At the rVV10 level, layered LiVO2 (R-3m) (remark: in its own antiferromagnetic order) shows a net magnetic moment μ of 0.0 Bohr magnetons per atom. At the r2SCAN+rVV10 level, U(P2S6)2 (I41/a, no. 88) shows a net magnetic moment μ of 0.1 Bohr magnetons per atom. At the r2SCAN+rVV10 shifted to the HSE06 gap level, Na3TaSe2S2 (Fmm2, no. 42) shows a refractive index extrapolated to infinite wavelength of 2.30, a high-frequency relative permittivity of 5.29, a RI at 589 nm of 2.49, a birefringence Δn at long wavelengths of 0.050, an optical anisotropy Δn (589 nm) of 0.084 and an E_onset (direct absorption, α = 1/μm) of 2.72 eV. At the r²SCAN level, Ca2IrPt3Sn4 (P-4m2, no. 115) shows a N(E_F) with SOC of 0.37 per eV per atom. According to r²SCAN, RhCu (P4/nmm, no. 129) has a reflectance (λ = 450 nm) of 68 %, a reflectance (λ = 550 nm) of 71 %, a reflectance (λ = 633 nm) of 72 % and a reflectance (λ = 650 nm) of 72 %. At the r2SCAN+rVV10 level, K2ThSeS2 (C2/m, no. 12) shows a principal EFG component V_zz at the S site of 0.37 ×10²¹ V/m², a η_Q(S) of 0.76, a S quadrupolar coupling constant C_Q (absolute value) of 0.624 MHz and a highest zero-field quadrupole resonance frequency of the S nuclei of 0.340 MHz. According to r2SCAN+U, the BaCrF4(100) surface (I4/mcm, no. 140) (top layer 2 F, then BaCr, from the bulk band edges) has an E_vac − E_VBM of 5.0 eV. At the GGA-PBEsol level, Rb3K3Te2F2 (Fmmm) shows a low-frequency dielectric constant of 10.